Simulation summary

## Mg2InSbN4 (Pmn21), Pm on In's site
r²SCAN with HSE06 band edges results
number of unpaired spins in the +1 charge state (4f electrons not counted): 1
number of unpaired spins in the 0 charge state (4f electrons not counted): 0.00

## Sm2CoScO6 (P21/c), Sm vacancy
r²SCAN with HSE06 band edges results
number of unpaired spins in the -1 charge state (4f electrons not counted): 0.00
number of unpaired spins in the -2 charge state (4f electrons not counted): 1
number of unpaired spins in the -3 charge state (4f electrons not counted): 0.00

## monoclinic RbTaO3 (C2/m), Pm on Rb's site, site 4i at 0.34 0 0.26
r²SCAN with HSE06 band edges results
remark: further charges may be stable
number of unpaired spins in the +2 charge state (4f electrons not counted): 0.00
number of unpaired spins in the +1 charge state (4f electrons not counted): 1